First-principles data

## TiSnPtS6 (space group P3m1), +1.8% shear strain between [1-100] and [11-20]
rVV10 results
shear component of the stress tensor: 0.882 GPa